## Pb3Hg2S3Te2 [I-4m2]
GGA-PBEsol results
reciprocal of the direction-averaged inverse hole effective mass: 0.948 m₀

## Ni3 Pt1 [Pmmm]
GGA-PBEsol results
electronic mean free path λ at room temperature weighted by contribution to the current: 38 nm
transport spin polarization P (majority minus minority): 73 %

## Na4 O12 Si3 Sn2 [R-3c]
r²SCAN results
centroid of the Na-projected phonon DOS: 166 1/cm
centroid of the Sn-projected phonon DOS: 222 1/cm
centroid of the Si-projected phonon DOS: 599 1/cm
centroid of the O-projected phonon DOS: 474 1/cm

## zinc-blende GaAs [F-43m], Mo on Ga's site
DD-RSH-CAM results
luminescence band width at room temperature for capture of a hole by the defect with charge 0: 0.29 eV